Simulation summary

## GaAs, doped with 10^18.1 cm⁻³ Zn, grown at 750 °C with anion share 0.2 and 10^−2 bar of hydrogen, annealed at 500 °C
HSE (33% exact exchange) defect energies in mass action results
log₁₀ of the hole density in cm⁻³: 18.03